compound, symmetry, functional, remark, total magnetic moment per formula unit [μB]
Ca6MnO7(OH), I4mm, r²SCAN, the magnetic order is undecided, 4.0
Ba2FePbO6, Fm-3m, HSE, not the ground state, 4.0